{"formula": "InGa2B2Sb5", "sg": "R3m", "xc": "SCAN+rVV10", "volume of the unit cell (hexagonal axes, Z = 3) [Å³]": 756.4}
{"formula": "CsNi2S2", "sg": "I4/mmm", "xc": "GGA-PBE", "cell volume V [Å³]": 209.2, "number of atoms in the cell": 10}